{"formula": "(001) anti-Ruddlesden–Popper Ca₄As₂O surface", "sg": "I4/mmm", "case": "terminated by Ca over As, from the bulk band edges", "xc": "r2SCAN", "valence band maximum below the vacuum level [eV]": 3.7}
{"formula": "(100) Ag₂CO₃ surface", "sg": "P2₁/m", "case": "terminated by 2 O over 2 Ag, from the bulk band edges", "xc": "HSE06", "valence band maximum below the vacuum level [eV]": 6.2}